At the DFT-r2SCAN level, monoclinic CeLiPa2Se4 (P2/m, no. 10) shows a sizes of spin moments (with spin-orbit coupling, Ce) of 0.96 μB and a net spin moment (with spin-orbit coupling) of 2.34 μB per formula unit.